At the r2SCAN level, Rb2PbGeO4 in Pmmn shows a hole mass (along b) of 0.39 m_e, a hole mass (along a) of 9.9 m_e and a hole mass (along c) of 10 m_e.

At the r2SCAN level, Pb2RuF8 in C2/m shows a hole mass (at 25° from [101]) of 3.3 m_e, a hole mass (along b) of 6.7 m_e and a hole mass (at 18° from [10−1]) of 50 m_e.

At the r2SCAN+rVV10 with HSE06 band edges level, Pbca PdSe2(001) on I4/mmm Ba2ZnN2(001) shows a valence offset (film less substrate) of -0.06 eV.

At the r2SCAN with HSE06 band edges level, a native Hf interstitial (Hf_i) in Hf2ON2 in P1 (remark: further charges may be stable) shows a transition level above valence band (+4/+3) of 1.66 eV, a transition level below conduction band (+4/+3) of 1.49 eV, a transition level above valence band (+3/+2) of 1.93 eV, a transition level below conduction band (+3/+2) of 1.23 eV, a transition level above valence band (+2/+1) of 2.62 eV and a transition level below conduction band (+2/+1) of 0.53 eV.

According to r2SCAN+rVV10 with HSE06 band edges, Pnnm Pd2B(010) on Pm-3m RbHgF3(110) (remark: this method failed a lab check: a barrier's change between two metals on one substrate) has an electron barrier of 0.25 eV and a hole barrier of 1.97 eV.

According to PBEsol, Zr2TaVN2 in P4mm has a density of states within about 0.4 eV of the Fermi level of 0.468 states/eV per atom.

According to r2SCAN, Zr10In3Bi3 in P-62m has a density of 8.37 g/cm³, an energy above competing phases of -18 meV/atom, a cohesive energy of 4.85 eV/atom and a states at Fermi level of 0.54 per eV per atom.

At the r2SCAN+rVV10 level, Rb3KBr4 in Pm-3m shows a mean Bader basin volume (Rb) of 29.1 Å³, a mean Bader basin volume (K) of 23.9 Å³ and a mean Bader basin volume (Br) of 49.0 Å³.

According to r2SCAN, a-Zr-Al-Si (28 at.% Al and 21 at.% Si, balance Zr) (remark: a learned potential made the glass) has a density of 5.18 g/cm³.

According to r2SCAN, 6H-perovskite Ba3ZrIr2O9 has a rms displacement along one axis at 0 K (Ba) of 0.036 Å, a rms displacement along one axis at 0 K (Zr) of 0.031 Å, a rms displacement along one axis at 0 K (Ir) of 0.025 Å and a rms displacement along one axis at 0 K (O) of 0.057 Å.

At the r2SCAN level, Sm3CoAlS7 in P63 shows an electron mass (along c) of 3.4 m_e.

At the r2SCAN level, TbAgSn in P63mc shows an electron phonon coupling lambda of 0.08, a three lowest branches share of lambda of 19 %, a superconducting temperature without 4f moments of 0.00 K, a superconducting temperature anisotropic without 4f moments of 0.00 K, a Sommerfeld coefficient with phonon enhancement of 0.93 mJ/(K² mol of formula units) and a states of both spins at Fermi level of 0.12 per eV per atom.

According to r2SCAN+rVV10, Sr2GaGeTe5 in Cmc21 has a mean Bader charge (Sr) of 1.47 e, a mean Bader charge (Ga) of 0.67 e, a mean Bader charge (Ge) of 0.47 e and a mean Bader charge (Te) of -0.82 e.

At the r2SCAN level, VFeRuSi in F-43m shows a states at the Fermi level per eV per atom of its element (V 3d) of 0.77, a states at the Fermi level per eV per atom of its element (Fe 3d) of 0.58, a states at the Fermi level per eV per atom of its element (Ru 4d) of 0.39 and a states at the Fermi level per eV per atom of its element (Si 3p) of 0.16.

At the r2SCAN level, BaMg4Ge2Si in P4/mmm shows a quadrupole coupling size (Mg) of 0.872 MHz, a highest NQR line (Mg) of 0.251 MHz, a field gradient Vzz (Ge) of 12.2 ×10²¹ V/m², a field gradient's asymmetry (Ge) of 0.00, a quadrupole coupling size (Ge) of 57.9 MHz and a highest NQR line (Ge) of 9.65 MHz.

At the r2SCAN level, Ni2AlSi3 in I-42d shows a bulk modulus of 167 GPa.